- NaTm(SO4)2 (space group P21/m): r2SCAN static ε$_r$ 7.2
- Sr$_3$AlAs$_3$ (space group No. 64), conduction electrons: HSE06 + SOC highest power factor normalised by the relaxation time at room temperature 4.0 ×10¹⁰ W/(m K² s), highest power factor normalised by the relaxation time at 600 K 12 ×10¹⁰ W/(m K² s), highest power factor normalised by the relaxation time at 900 K 22 ×10¹⁰ W/(m K² s)